Computed values

NaF (I4/mmm)
functional: r2SCAN+rVV10
remark: doubtful: two programs disagree under rVV10
unit cell volume: 126.6 Å³
number of formula units Z: 4

CsSrI3 (Cmcm)
functional: PET-OMat-S (machine-learned potential)
unit cell volume (20 atoms): 1007 Å³

Sr2IrH5 (I4mm)
functional: r2SCAN+rVV10
unit cell volume: 218.6 Å³
number of formula units Z: 2

MgAl4As4Se (R3m)
functional: DFT-HSE06
unit cell volume (hexagonal axes, 30 atoms): 706.6 Å³

GaAl2N3 (Immm)
functional: DFT (LDA)
unit cell volume: 102.7 Å³
number of formula units Z: 2

MnAl (Pm-3m)
functional: PET-OMat-S (machine-learned potential)
unit cell volume: 25.32 Å³
number of atoms in the cell: 2
volume per atom: 12.66 Å³

inverse trirutile Cr2WO6 (P42/mnm)
functional: DFT-PBEsol
remark: not the ground state
unit cell volume: 183.2 Å³
number of formula units Z: 2

Hf2NbSe3Te3 (P3m1)
functional: rev-vdW-DF2
unit cell volume: 234.1 Å³
number of atoms in the cell: 9
volume per atom: 26.01 Å³